Simulation summary

* NbWRu2Rh2 in #44: TM electronic DOS in a window of about ±0.2 eV centered on the Fermi energy 1.302 states/eV per atom